{"formula": "GaPt3Sc4", "sg": "R-3m, #166", "xc": "r2SCAN", "lattice constant a [Å]": 4.662, "lattice constant c [Å]": 22.96, "density [g/cm³]": 9.621, "mean distance to the nearest neighbour [Å]": 2.808, "shortest distance between two atoms [Å]": 2.776}
{"formula": "ordered Hf0.5Zr0.5S3", "sg": "Pm, #6", "case": "T/K = 600", "xc": "r2SCAN+rVV10", "frequency below which heat is carried (50%) [cm-1]": 55, "frequency below which heat is carried (90%) [cm-1]": 145}
{"formula": "BaAg2GeSSe3", "sg": "P1", "case": "+2% uniaxial strain along [100]", "xc": "HSE06", "longest distance from S to its first shell of neighbours [Å]": 2.862, "mean transverse strain [%]": -0.480}
{"formula": "C13H10N2O3", "sg": "P-1, #2", "xc": "r2SCAN+rVV10", "electron mass (at 12° from b) [m_e]": 2.4, "electron mass (at 11° from the normal to the bc plane) [m_e]": 2.7, "electron mass (at 3° from c) [m_e]": 10}
{"formula": "tetragonal LaOCl (001)/tetragonal Mo2N (001) junction", "xc": "r2SCAN+rVV10", "remark": "carriers leaked into the film; an idealized interface; this method failed its lab check", "inverse interface capacitance with frozen ions [m²/F]": -1.7, "added equivalent oxide thickness with frozen ions [Å]": -0.6}
{"formula": "Ca2O4Ti", "sg": "Pnma, #62", "case": "Nb_Ti center", "xc": "r2SCAN with HSE06 band edges", "unpaired electrons (charge +1)": 0.00, "unpaired electrons (charge 0)": 1, "unpaired electrons (charge -1)": 0.00}
{"formula": "As2LaPt2", "sg": "I4/mmm, #139", "xc": "r2SCAN", "density of states within about 0.2 eV of the Fermi level [states/eV per atom]": 0.463, "Drude plasma energy (mean over directions) [eV]": 5.478, "Drude plasma energy (in the basal plane) [eV]": 6.076, "Drude plasma energy (along c) [eV]": 4.023, "resistivity times mean free path, ρλ (mean over directions) [10⁻¹⁶ Ω m²]": 12.06, "resistivity times mean free path, ρλ (in the basal plane) [10⁻¹⁶ Ω m²]": 10.29}
{"formula": "M-O4SmTa", "xc": "r2SCAN", "remark": "4f moments left out", "net moment [μB/atom]": 0.00}